With DFT-r2SCAN, we obtain for Fe₂YGe₂ in I4/mmm a volume of the unit cell (Z = 2) of 166.7 Å³ and a volume per atom of 16.67 Å³.
Calculations on In2SeS in Pmn21 with MACE-MPA-0+D3(BJ) (machine-learned potential) yield a volume of the unit cell of 197.3 Å³ and a number of atoms in the cell of 8.
With DFT-r2SCAN, we obtain for Cu₅Mg in R32 a volume of the unit cell (hexagonal axes) of 223.0 Å³ and a number of formula units Z of 3.
With DFT-r2SCAN, we obtain for Re₃ScN₆ in Cm a volume of the unit cell of 230.4 Å³ and a number of atoms in the cell of 20.
With r²SCAN+rVV10, we obtain for (C2H10N2)(C4H2O4) in P-1 a volume of the unit cell of 189.4 Å³ and a number of formula units Z of 1.
With DFT-r2SCAN, we obtain for AgSeS in P2/m a volume of the unit cell of 131.6 Å³ and a number of atoms in the cell of 6.
With r²SCAN+rVV10, we obtain for PrNO₅H₂ in P2₁ a volume of the unit cell (Z = 2) of 187.4 Å³.
With OFR2, we obtain for VFeSb in P63/mmc a volume of the unit cell of 86.22 Å³ and a number of formula units Z of 2.
With CHGNet 0.3.0 (machine-learned potential), we obtain for corundum V₂O₃ (remark: doubtful: it relaxed to a cell whose proportions differ from the given one's by over 8%) a volume of the unit cell (hexagonal axes) of 322.6 Å³ and a number of formula units Z of 6.
With DFT-r2SCAN, we obtain for Ga₂ZnPdSc₄ in R3̄m a volume of the unit cell (hexagonal axes, 24 atoms) of 442.8 Å³.
Calculations on ZnHg₂S₂Se in P3m1 with PET-OMAD-S (machine-learned potential) yield a volume of the unit cell of 145.5 Å³ and a number of formula units Z of 1.
Calculations on VAgO₃ in C2 with DFT-PBE yield a volume of the unit cell of 529.2 Å³, a number of formula units Z of 6 and a volume per atom of 17.64 Å³.